Calculated properties

| formula | symmetry | system | functional | remark | result |
|---|---|---|---|---|---|
| zinc-blende ZnS | - | chlorine replacing sulfur paired with a zinc vacancy | r²SCAN | - | relative energy of the most stable configuration found at 4.47 Å separation (q = -1, closest pair set to zero) 0.66 eV |
| aluminum arsenide | - | silicon replacing aluminum paired with an aluminum vacancy | r²SCAN | Si_Al–v_Al can rearrange into a lower defect | relative energy of the most stable configuration found at 5.68 Å separation (q = -2, closest pair set to zero) 0.32 eV |
| ordered Hf₀.₅Zr₀.₅O₂ | Pc, #7 | fluorine replacing oxygen paired with a hafnium vacancy, ordered alloy phase | r²SCAN | F_O–v_Hf can rearrange into a lower defect | relative energy of the most stable configuration found at 3.55 Å separation (q = -3, closest pair set to zero) 0.91 eV; relative energy of the most stable configuration found at 3.74 Å separation (q = -3, closest pair set to zero) 0.93 eV; relative energy of the most stable configuration found at 4.45 Å separation (q = -3, closest pair set to zero) 0.83 eV; relative energy of the most stable configuration found at 4.74 Å separation (q = -3, closest pair set to zero) 0.91 eV; relative energy of the most stable configuration found at 4.77 Å separation (q = -3, closest pair set to zero) 0.98 eV; relative energy of the most stable configuration found at 4.81 Å separation (q = -3, closest pair set to zero) 0.73 eV |
| 4H-silicon carbide | P6₃mc, #186 | oxygen replacing carbon paired with a silicon-on-carbon antisite | r²SCAN | - | relative energy of the most stable configuration found at 4.35 Å separation (q = +2, closest pair set to zero) 0.15 eV; relative energy of the most stable configuration found at 4.36 Å separation (q = +2, closest pair set to zero) 0.15 eV |
| zinc-blende SiGe | F-43m | P on Ge's site next to Sb on Si's site, an ordered alloy | r²SCAN | P_Ge–Sb_Si(+2) can rearrange into a lower defect | relative energy of the most stable configuration found at 4.6 Å separation (q = +2, closest pair set to zero) -0.26 eV |
| HfSiO4 | I41/amd | F on O's site next to La on Hf's site | r²SCAN | - | relative energy of the most stable configuration found at 4.04 Å separation (q = 0, closest pair set to zero) 0.43 eV; relative energy of the most stable configuration found at 4.24 Å separation (q = 0, closest pair set to zero) 0.34 eV; relative energy of the most stable configuration found at 4.35 Å separation (q = 0, closest pair set to zero) 0.39 eV; relative energy of the most stable configuration found at 4.53 Å separation (q = 0, closest pair set to zero) 0.16 eV; relative energy of the most stable configuration found at 4.89 Å separation (q = 0, closest pair set to zero) 0.35 eV |
| monoclinic gallium oxide | - | germanium replacing gallium paired with zinc replacing gallium | r²SCAN | - | relative energy of the most stable configuration found at 4.34 Å separation (q = 0, closest pair set to zero) 0.25 eV |
| gallium arsenide | - | zinc replacing gallium paired with zinc replacing gallium | r²SCAN | - | relative energy of the most stable configuration found at 5.67 Å separation (q = -2, closest pair set to zero) -0.10 eV |